r2SCAN predicts that ordered Ga₀.₂₅In₀.₇₅P in Pmn2₁, no. 31 has a unit-cell volume (16 atoms) of 388.2 Å³ and a volume per atom of 24.26 Å³. r²SCAN+rVV10 predicts that Sr₃SnSe₄ in I4̄3m, no. 217 has a unit-cell volume of 1903 Å³ and a number of atoms in the cell of 64. r2SCAN predicts that VPd9Au2 in P4/mmm has a unit-cell volume (Z = 1) of 182.4 Å³. r²SCAN+rVV10 gives CdZnTeS in R3m a unit-cell volume (hexagonal axes) of 318.1 Å³ and a number of formula units Z of 3. r2SCAN predicts that cotunnite HfO2 in Pnma has a unit-cell volume (12 atoms) of 118.8 Å³ and a volume per atom of 9.900 Å³. PBEsol predicts that BaNi₃ in P6₃/mmc, no. 194 has a unit-cell volume (8 atoms) of 149.5 Å³. r2SCAN gives CsAg3S2 in C2/m a unit-cell volume of 586.8 Å³ and a number of atoms in the cell of 24. r²SCAN+rVV10 predicts that LiGeSi2As3 in C2/m has a unit-cell volume of 635.9 Å³, a number of atoms in the cell of 28 and a volume per atom of 22.71 Å³. r2SCAN predicts that In2GaAlSb4 in P3m1 has a unit-cell volume of 257.1 Å³, a number of formula units Z of 1 and a volume per atom of 32.14 Å³. PBE predicts that InAl2GaSe6 in Cm has a unit-cell volume of 532.9 Å³, a number of formula units Z of 2 and a volume per atom of 26.65 Å³. PBE+U predicts that LiBaV2O6 in P4/mmm has a unit-cell volume of 116.1 Å³ and a number of formula units Z of 1. PBEsol predicts that Hf₃TiSe₈ in Cmmm, no. 65 has a unit-cell volume of 520.9 Å³ and a number of formula units Z of 2. MACE-MPA-0 (machine-learned potential) gives cobalt monoaluminide in P3m1, no. 156 a unit-cell volume of 51.47 Å³, a number of atoms in the cell of 4 and a volume per atom of 12.87 Å³. r2SCAN predicts that ZrZn₃ in Fm3̄m, no. 225 has a unit-cell volume of 255.4 Å³ and a number of atoms in the cell of 16. r2SCAN gives ScSnF₅ in C2/c, no. 15 a unit-cell volume (Z = 4) of 450.8 Å³. MACE-MPA-0 (machine-learned potential) predicts that Ge₂SeS₂ in Cc, no. 9 has a unit-cell volume of 648.6 Å³ and a number of formula units Z of 4.